Simulation summary

Compound; Space group; Theory; Cell volume V [Å³]; Number of formula units Z
CoNi4Ir7 intermetallic; Cmmm; PBEsol; 302.5; 2